| Crystal | Space group | Theory | Result |
|---|---|---|---|
| Ni4Be3Si2 | No. 166 | PBEsol | unit cell volume (hexagonal axes, 27 atoms) 271.4 Å³; volume per atom 10.05 Å³ |
| Sb (antimony) | No. 123 | r2SCAN | unit cell volume 29.41 Å³; number of atoms in the cell 1 |
| KNaZnCdBiSb | No. 8 | PET-OMat-S (machine-learned potential) | unit cell volume 373.5 Å³; number of formula units Z 2 |
| Mg2Cd3Te5 | No. 166 | SevenNet-l3i5 (machine-learned potential) | unit cell volume (hexagonal axes) 842.5 Å³; number of atoms in the cell 30 |
| Li2CN2 (lithium cyanamide) | No. 139 | r2SCAN | unit cell volume (10 atoms) 117.7 Å³ |
| Ga3SbN4 | Cm | GFN1-xTB (tight binding) | unit cell volume 211.3 Å³; number of atoms in the cell 16; volume per atom 13.21 Å³ |
| ScTeH | No. 187 | PBE0 | unit cell volume (3 atoms) 49.40 Å³; volume per atom 16.47 Å³ |
| beta-nickel(II) sulfide | - | PET-OMat (a learned potential that was trained on PBE), at its own relaxed structure and not DFT's | unit cell volume (hexagonal axes) 247.9 Å³; number of atoms in the cell 18; volume per atom 13.77 Å³ |
| C14H14Mn2NO8P | No. 2 | r2SCAN+rVV10 | unit cell volume 876.0 Å³; number of atoms in the cell 80; volume per atom 10.95 Å³ |
| CdHgSeTe | No. 25 | PBE | unit cell volume 133.6 Å³; number of atoms in the cell 4; volume per atom 33.39 Å³ |
| Ta2NbMo3 | No. 166 | HSE06 | unit cell volume (hexagonal axes) 309.2 Å³; number of atoms in the cell 18 |
| NOF3 | P-3m1 | r2SCAN+D4 | unit cell volume 143.3 Å³; number of formula units Z 2 |
| TlAg3 | No. 225 | PBEsol | unit cell volume (Z = 4) 297.2 Å³; volume per atom 18.57 Å³ |
| high-temperature barium metasilicate | - | SevenNet-0+D3(BJ) (machine-learned potential) | unit cell volume (Z = 4) 326.2 Å³; volume per atom 16.31 Å³ |
| Na2BiAsTe4 | No. 10 | r2SCAN+rVV10 | unit cell volume 243.0 Å³; number of atoms in the cell 8; volume per atom 30.37 Å³ |
| InGaS2 | No. 140 | r2SCAN | unit cell volume 375.4 Å³; number of formula units Z 4 |
| KAuH3 | No. 139 | PBEsol | unit cell volume 269.5 Å³; number of formula units Z 4; volume per atom 13.47 Å³ |
| NiAg2Cu4 | No. 160 | SevenNet-0 (machine-learned potential) | unit cell volume (hexagonal axes) 287.4 Å³; number of formula units Z 3; volume per atom 13.69 Å³ |
| WMoRu6 | No. 187 | SevenNet-0 (machine-learned potential) | unit cell volume (8 atoms) 115.3 Å³ |
| LiInS2 (lithium thioindate) | No. 140 | PET-OMAD-S (machine-learned potential) | unit cell volume 318.9 Å³; number of atoms in the cell 16; volume per atom 19.93 Å³ |
| Y6AuSe5 | No. 12 | r2SCAN | unit cell volume 588.7 Å³; number of formula units Z 2 |
| Ag2PdO2 | Immm | r2SCAN+rVV10 | unit cell volume (10 atoms) 134.1 Å³; volume per atom 13.41 Å³ |
| LiHB2O4 | No. 1 | r2SCANh | unit cell volume 71.84 Å³; number of formula units Z 1 |
| Ba2Hg4Si3GeO14 | No. 6 | r2SCAN | unit cell volume 366.3 Å³; number of atoms in the cell 24 |
| NaTc3As2 | P6/mmm | r2SCAN | unit cell volume (6 atoms) 106.1 Å³ |
| Na3NbO4 (sodium orthoniobate) | No. 121 | r2SCAN | unit cell volume (16 atoms) 253.8 Å³ |
| Fe3CoPdCu | No. 38 | PBEsol | unit cell volume (12 atoms) 141.3 Å³ |
| BiSb4(N2)(N3)11 | P1 | r2SCAN+rVV10 | unit cell volume 622.4 Å³; number of atoms in the cell 40; volume per atom 15.56 Å³ |
| ZrPdAgTl | No. 216 | PBEsol | unit cell volume (16 atoms) 294.3 Å³ |
| c-boron nitride | - | revTPSS | unit cell volume (8 atoms) 47.28 Å³; volume per atom 5.910 Å³ |
| TaWN2 | No. 187 | PBE | unit cell volume 42.59 Å³; number of atoms in the cell 4 |
| HgZn3TeS3 | No. 8 | WC | unit cell volume 361.9 Å³; number of formula units Z 2 |